Simulation summary

At the LAK level, InGa3P2Sb2 (P-4m2) shows a cell volume V of 216.6 Å³ and a number of atoms in the cell of 8.

At the DFT-PBEsol level, AgBSi (P6_3/mmc) shows a cell volume V (6 atoms) of 82.13 Å³.

At the DFT-PBEsol level, the Ni-Cu-Al compound NiCuAl3 (P3m1) shows a cell volume V of 69.81 Å³ and a number of atoms in the cell of 5.

According to DFT-r2SCAN, Ge3Te5S (Cc) has a cell volume V of 1318 Å³, a number of formula units Z of 4 and a volume per atom of 36.62 Å³.

At the PBE+U level, SnV3O4F6 (Fm-3m) shows a cell volume V of 1135 Å³ and a number of formula units Z of 8.

According to DFT-r2SCAN, potassium magnesium nickel fluoride (KMgNiF7) (C2/m) has a cell volume V (Z = 4) of 520.8 Å³ and a volume per atom of 13.02 Å³.

According to DFT-r2SCAN, Zr6ON5 (C2/m) has a cell volume V (Z = 2) of 289.9 Å³ and a volume per atom of 12.08 Å³.

According to DFT-r2SCAN, Sb2InSe4Cl (P-1) has a cell volume V (Z = 1) of 218.9 Å³.